Calculated properties

InTi₄CN₂ [P6̄m2, hexagonal] was studied in MACE-MPA-0 (machine-learned potential), where its unit cell volume equals 98.69 Å³ and its number of atoms in the cell equals 8.